DFT results

compound  space group  functional  remark  result
Pb4S2SeTe  Cm  GGA-PBEsol  -  unit cell volume 450.2 Å³; number of formula units Z 2; volume per atom 28.14 Å³
H2Hg2SiO5  Imm2  r2SCAN meta-GGA  -  unit cell volume 576.5 Å³; number of formula units Z 4
intermetallic RuCuAl₄  I422, no. 97  GGA-PBE  -  cell volume (Z = 2) 186.1 Å³; volume per atom 15.51 Å³
scandium zinc boride ScZn₃B  Pm-3m, no. 221  r2SCAN meta-GGA  doubtful  unit cell volume (5 atoms) 73.11 Å³
CaMnSi₂O₆  R-3, no. 148  LC-ωPBE  -  unit cell volume (hexagonal axes, Z = 3) 381.5 Å³; volume per atom 12.72 Å³
In8Ga7Al16RhO48  P2  HSE06 hybrid DFT  -  unit cell volume 926.4 Å³; number of atoms in the cell 80; volume per atom 11.58 Å³
cubic elpasolite cesium lithium lanthanum bromide  -  RPBE  -  unit cell volume (Z = 4) 1616 Å³
intermetallic Ag₂CuAl  P4mm, no. 99  r2SCAN meta-GGA  -  cell volume (4 atoms) 60.56 Å³
PbHfO2S  Pmm2  MACE-MPA-0 (machine-learned potential)  -  unit cell volume (5 atoms) 89.75 Å³; volume per atom 17.95 Å³
TaCr₂MoCN₃  P3m1, no. 156  SevenNet-l3i5 (machine-learned potential)  -  cell volume V (8 atoms) 78.29 Å³
Ag₃AsI₆  C2/m, no. 12  r2SCAN+rVV10  -  volume of the unit cell 631.2 Å³; number of formula units Z 2
Cr2NbVO8  Pmmm  BLYP  -  unit cell volume (Z = 1) 130.4 Å³